First-principles data

Task: estimate the PBEsol+DMFT result for InRh2Mg (Fm-3m, cubic).
Answer: γ 3.640 mJ/(mol K²)